Computed values

Within r²SCAN, CsRbZnSn (P21/m) is found to have a mean Bader charge (Cs) of 0.67 e, a mean Bader charge (Rb) of 0.71 e, a mean Bader charge (Zn) of -0.26 e and a mean Bader charge (Sn) of -1.12 e.
Within r2SCAN+rVV10, hexagonal SrAuSb (P6_3/mmc) is found to have a mean Bader charge (Sr) of 1.46 e, a mean Bader charge (Au) of -0.89 e and a mean Bader charge (Sb) of -0.57 e.
monoclinic KGeBS4 (P2_1) was studied in r²SCAN, where its mean Bader charge (K) equals 0.86 e, its mean Bader charge (Ge) equals 1.43 e, its mean Bader charge (B) equals 1.60 e and its mean Bader charge (S) equals -0.97 e.
Within r²SCAN, monoclinic YCo3P2 (C2/m) is found to have a mean Bader charge (Y) of 1.72 e, a mean Bader charge (Co) of -0.02 e and a mean Bader charge (P) of -0.83 e.
Within r2SCAN+U+rVV10, triclinic W2OF8 (P1) is found to have a mean Bader charge (W) of 3.11 e, a mean Bader charge (O) of -1.07 e and a mean Bader charge (F) of -0.64 e.
triclinic C10H12N4O5S (P1) was studied in r2SCAN+rVV10, where its mean Bader charge (C) equals 0.78 e, its mean Bader charge (H) equals 0.26 e, its mean Bader charge (O) equals -1.20 e, its mean Bader charge (N) equals -1.30 e and its mean Bader charge (S) equals 0.26 e.
Zr2ZnN (R-3m) was studied in r²SCAN, where its mean Bader charge (Zr) equals 1.56 e, its mean Bader charge (Zn) equals -1.17 e and its mean Bader charge (N) equals -1.96 e.
Within r²SCAN, hexagonal Cr2AlB6 (P6/mmm) is found to have a mean Bader charge (Cr) of 1.10 e, a mean Bader charge (Al) of 2.45 e and a mean Bader charge (B) of -0.77 e.